Simulation summary

Bi1 Br3 Cl3 Cs1 Hg1 (space group P1, triclinic) by HSE06 → calculated electronic band gap 3.80 eV
LaPbSbO6 (space group P312) by r²SCAN → average electron effective mass 0.51 m_0
HfTi4Fe5 (space group P4/mmm) by r²SCAN → Fermi-level DOS including spin-orbit effects 0.18 per eV per atom, cohesive energy with SOC 4.95 eV/atom
potassium gold fluoride KAuF4 (space group I4/mcm, tetragonal) by r²SCAN shifted to the HSE06 gap → E_onset (direct absorption, α = 1/μm) 5.57 eV, calculated blueshift of the absorption onset from the bandgap 0.96 eV, E_onset (direct absorption, α = 10/μm) 6.73 eV, direct optical absorption coefficient α at λ = 589 nm 0.00 per μm, ideal PCE at 0.5 μm absorber thickness (direct transitions only) 0.0 %